Simulation summary

Q: What does r²SCAN+U give for calcium manganese oxide (Ca₄MnO₅) (space group #87)?
A: The net magnetic moment is 0.00 μB per formula unit.

Task: estimate the r2SCAN result for Mg2SiS4 (space group Fd-3m).
Answer: net magnetic moment 0.00 μB per formula unit

Task: estimate the PBE result for chromium vanadium nitride (CrV₂N₃) (space group #166).
Answer: net magnetic moment 0.00 μB per formula unit

Task: estimate the r2SCAN result for Na4AuBi (space group I41/amd).
Answer: net magnetic moment 0.00 μB per formula unit